crystal	space group	theory	lowest optical phonon at the zone centre (negative if imaginary) [cm⁻¹]
Fe2 Si1 Ti1	Fm$\bar{3}$m	HSE06	323.2